First-principles data

DFT (r2SCAN) gives DyZr3N2 (space group R-3m) a cell volume V (hexagonal axes) of 305.8 Å³ and a number of formula units Z of 3.